Within DFT (r2SCAN), BiSn2Te2 in R3m, no. 160 is found to have a net moment of 0.00 μB/formula unit.

L10 NiPd was studied in DFT (r2SCAN), where its magnetic moment per formula unit equals 1.21 μB.

Within DFT (r2SCAN), Zr7Sn16TcO47F in Cm, no. 8 (remark: the magnetic order is undecided) is found to have a net moment of 4.00 μB/formula unit.

Within r2SCAN+U, K4TlPu3O12 in I4/m, no. 87 is found to have a total spin moment per formula unit of 5.0 μB.

Within WC, MnNiSn4 in P4/mmm, no. 123 (remark: not the ground state) is found to have a total magnetic moment per formula unit of 3.44 μB.

Within DFT (r2SCAN), Ta5NbMn6C2 in I41md, no. 109 is found to have a total spin moment per formula unit of 4.43 μB.

Within r2SCAN+rVV10, Cs2YbI2Br2 in I4/mmm, no. 139 is found to have a total magnetic moment per formula unit of 0.00 μB.

U2PN2 in I4/mmm, no. 139 was studied in DFT (r2SCAN) (remark: another spin order may be lower), where its total magnetic moment per formula unit equals 3.0 μB.

Within DFT (r2SCAN), Ba8W16SiO51(TeO3)7 in Cm, no. 8 is found to have a magnetic moment per formula unit of 0.00 μB.

YFeB in P4/nmm, no. 129 was studied in mBEEF, where its total magnetic moment per formula unit equals 1.11 μB.

YZn2MoO6 in R-3m was studied in DFT (r2SCAN) (remark: the magnetic order is undecided), where its total spin moment equals 1.0 μB per formula unit.

Ta3V3SiGe2 in P-62m, no. 189 was studied in BLYP (remark: another spin order may be lower), where its net moment equals 3.14 μB/formula unit.

Nb4MnFe3 in Im-3m was studied in hybrid DFT (HSE06) (remark: another spin order may be lower), where its total spin moment equals 4.92 μB per formula unit.

VFeCoSi in F-43m, no. 216 was studied in DFT (r2SCAN), where its total magnetic moment per formula unit equals 1.98 μB.

Fe10Ga5Sn in Immm, no. 71 was studied in DFT (r2SCAN) (remark: doubtful: it relaxed to a cell whose proportions differ from the given one's by over 8%; another spin order may be lower), where its magnetic moment equals 26.24 μB/formula unit.

Within HSE06+D3, hafnium(IV) selenide (HfSe2) in P-3m1, no. 164 is found to have a total spin moment per formula unit of 0.00 μB.

Co6PdNi in P3m1, no. 156 was studied in DFT (PBEsol) (remark: another spin order may be lower), where its magnetic moment equals 10.81 μB per formula unit.

CuNb2MoCo8 in P-4m2, no. 115 was studied in rev-vdW-DF2 (remark: another spin order may be lower), where its net magnetic moment equals 5.81 μB/formula unit.

Within r2SCAN+rVV10, GaRuCl7 in P-1, no. 2 is found to have a magnetic moment of 0.00 μB/formula unit.

WFeB in Pnma was studied in DFT (PBE), where its net magnetic moment equals 0.00 μB/formula unit.

Within r2SCAN+rVV10, CsGaTi2O6 in Immm, no. 71 is found to have a total magnetic moment per formula unit of 0.00 μB.

Within DFT (r2SCAN), D03 TaW3 is found to have a net magnetic moment of 0.00 μB per formula unit.

Within r2SCAN+rVV10, Ta(CN2)N in C2/m is found to have a total spin moment of 0.00 μB per formula unit.

Within r2SCAN+rVV10, CsSmS2 in R-3m, no. 166 (remark: 4f moments left out) is found to have a total spin moment per formula unit of 0.00 μB.